Computed values

[r2SCAN+U] PtCoY2O6 (P2_1/c): electron density-of-states effective mass = 3.9 m_e, effective density of states for electrons at T = 300 K = 1.9e+20 cm^-3, spacing of the two lowest conduction bands in the spin channel of the CBM = 0.00 eV, energy distance to the bottom of the conduction band of opposite spin = 0.03 eV, hole effective mass m_h* = 2.0 m_e, DOS effective mass m*_DOS (holes) = 1.4 m_e
[DFT (r2SCAN)] podlesnoite (BaCa2C2O6F2): square root of the a-axis mean-square displacement of C at 298 K = 0.091 Å, square root of the b-axis mean-square displacement of C at 298 K = 0.086 Å, C c-axis RMS displacement at 298 K = 0.083 Å, square root of the a-axis mean-square displacement of O at 298 K = 0.100 Å, square root of the b-axis mean-square displacement of O at 298 K = 0.118 Å, O c-axis RMS displacement at 298 K = 0.092 Å
[DFT (r2SCAN)] ZnFe2C (R3m): Re(ε) at 633 nm = -0.02, imaginary part of the dielectric function at 633 nm = 23
[DFT (r2SCAN)] half-Heusler AlLiSi: optical dielectric constant = 13.3, ε_ionic = 3.35, optical refractive index = 3.64, birefringence = 0.000, reflectance in the transparent region below the gap = 0.324, α_el = 9.94 Å³ per formula unit
[hybrid DFT (HSE06)] C2H6NiO6 (P2_1/c): theoretical band-gap energy = 6.0 eV
[DFT (r2SCAN)] Co2MgP (Pnma): net magnetic moment μ = 0.0 μ_B/atom
[DFT (r2SCAN)] FeCo2RhN (P4/mmm): occupation n_3d per Fe atom = 6.5, normalized first moment of the occupied Fe 3d projected density of states about E_F = -3.45 eV, occupation n_3d per Co atom = 7.6, normalized first moment of the occupied Co 3d projected density of states about E_F = -2.58 eV, occupation n_4d per Rh atom = 8.4, normalized first moment of the occupied Rh 4d projected density of states about E_F = -2.47 eV
[DFT (r2SCAN)] La5Si3C (P6_3/mcm): free-carrier plasma energy without interband screening = 1.48 eV, lowest of the three principal unscreened plasma energies = 1.08 eV, first (lowest) plasmon energy = 12.77 eV, solar absorptance α_s (opaque) = 53 %, visible light transmittance of a 10 nm film = 27 %, bandwidth of hyperbolic dispersion = 0.00 eV
[r2SCAN with HSE06 band edges] Ga3ScN4 (Cm), Ho(Sc), in the growth that favours it most: ΔH_f (E_F = E_VBM + E_g/2) = 0.53 eV
[DFT (r2SCAN)] Sn2In3Mg8 (Cmmm): occupation n_5p per Sn atom = 4.4, normalized first moment of the occupied Sn 5p projected density of states about E_F = -2.49 eV
[hybrid DFT (HSE06)] Ba2STe (R-3m): theoretical band-gap energy = 2.4 eV
[DFT (r2SCAN)] KTeOF3 (P2_1): F_vib including zero-point energy at 50 K = 45 meV atom⁻¹, F_vib including zero-point energy at 100 K = 40 meV atom⁻¹, F_vib including zero-point energy at 200 K = 21 meV atom⁻¹, F_vib including zero-point energy at 298 K = -7 meV atom⁻¹, F_vib including zero-point energy at 600 K = -135 meV atom⁻¹, F_vib including zero-point energy at 1000 K = -361 meV atom⁻¹
[r2SCAN + spin-orbit coupling] Hg2CdSeS2 (Cmc21) (remark: The undoped crystal's own electrons and holes change the coefficient by 10 μV/K or more up to 10¹⁹ per cm³ at 600 K and up to 10²⁰ at 900 K, and the second set's often at heavier doping and lower temperature too. Those values, of which some even have their sign reversed, hang on the gap, and on giving electrons and holes the same relaxation time. r2SCAN usually makes a gap too narrow. HSE06 gives these bands a gap of 0.79 eV): undoped electrical conductivity over relaxation time at 300 K = 0.0074 ×10¹⁸ per Ω m s, undoped electrical conductivity over relaxation time at 600 K = 0.27 ×10¹⁸ per Ω m s, undoped electrical conductivity over relaxation time at 900 K = 1.0 ×10¹⁸ per Ω m s
[r2SCAN+rVV10] NpLiNa2I6 (R3): net magnetic moment μ = 0.4 μ_B/atom
[DFT-PBEsol] Sn3InNb12 (Pmmm), (102) face: surface energy per unit area = 2.2 J/m²
[DFT (LDA)] TaCo3 (I4/mmm): average DOS within approximately ±0.2 eV of the Fermi level = 1.271 states/eV per atom
[DFT (r2SCAN)] CrCo3Mg2S8 (R-3m): incompressibility = 100 GPa
[r2SCAN + spin-orbit coupling] Zn2SiO4 (I-42m), electrons: highest power factor normalised by the relaxation time at 300 K = 2.5 ×10¹⁰ W/(m K² s), highest power factor normalised by the relaxation time at 600 K = 7.0 ×10¹⁰ W/(m K² s), highest power factor normalised by the relaxation time at 900 K = 13 ×10¹⁰ W/(m K² s)
[r2SCAN+rVV10 shifted to the HSE06 gap] C2PCl9 (R-3m): ordinary refractive index at 589 nm = 1.94, n_c(589 nm) = 1.82
[r2SCAN, harmonic] TlLi2 (Cmcm): r2SCAN-calculated lowest optical vibrational frequency at Γ (minus sign for imaginary modes) = 31 cm⁻¹, maximum Γ-point phonon frequency ω_max (r²SCAN, no non-analytic term correction) = 344 cm⁻¹, lowest r2SCAN vibrational frequency among modes that double the unit cell (negative for an imaginary mode) = 29 cm⁻¹, frequency of the most unstable phonon mode from r2SCAN (negative, or 0 if all modes are stable) = 0 cm⁻¹, r²SCAN maximum phonon frequency ω_max = 358 cm⁻¹, ⟨ω_ph⟩ (r2SCAN) = 196 cm⁻¹
[PBEsol+SOC] Zn4CsP2As (P4/mmm) (remark: doubtful: differences from other cells or methods may come from unequal k-meshes, smearings or other settings): stiffness matrix element C44 = 21.42 GPa
[hybrid DFT (HSE06)] NiKAsCl6 (P312): theoretical minimum vertical gap between the valence and conduction bands = 3.81 eV
[DFT (r2SCAN)] MgBaO2 (P3_121), at 600 K: 100 × F_cubic/F_harmonic at classical thermal displacements = 24, % of heat-carrying phonon scattering from 4ph processes = 12, percentage of lattice thermal conductivity from wave-like tunnelling = 25
[DFT (r2SCAN)] Pd8BaO16 (Pc): saturation magnetization = 0.075 T, electron spin polarisation at ε_F = 88 %
[r2SCAN+rVV10] HgLiI3 (Cmc2_1): elastic stiffness constant C11 = 27.6 GPa, elastic stiffness constant C12 = 10.1 GPa, elastic stiffness constant C13 = 10.2 GPa, elastic stiffness constant C22 = 21.1 GPa, elastic stiffness constant C23 = 5.3 GPa, elastic stiffness constant C33 = 38.1 GPa
[MS2] Al2Mn3Si3O12 garnet: incompressibility = 177 GPa [measured: bulk modulus = 178.8 GPa (spessartite, garnet, single crystal, 298 K, adiabatic, 95 mol% spessartite)]
[DFT (r2SCAN)] Hf6NiBi2 (P-62m): incompressibility = 121 GPa
[r2SCAN + spin-orbit coupling] CaO2 (C2/c), positive charge carriers (holes): thermopower S with 1e+18 carriers/cm³ at 300 K = 561 uV/K, thermopower S with 1e+19 carriers/cm³ at 300 K = 364 uV/K, thermopower S with 1e+20 carriers/cm³ at 300 K = 178 uV/K, thermopower S with 1e+21 carriers/cm³ at 300 K = 56 uV/K
[M06-HF] Zr2N2O (I4/mmm): theoretical band-gap energy = 8.2 eV
[r2SCAN+rVV10] Bi2GaY5 (Pbam): total spin moment (SOC included) = 2.79 μB per formula unit
[DFT (r2SCAN)] Sn2InPt2RhY3 (Amm2): CIELAB lightness = 75, colour parameter a* = -1, b* = 0.00, C* (CIELAB color) = 1
[PET-OMAD-S (machine-learned potential)] AuAgCa2As2 (Pmmn): average volume per atom = 22 Å^3/atom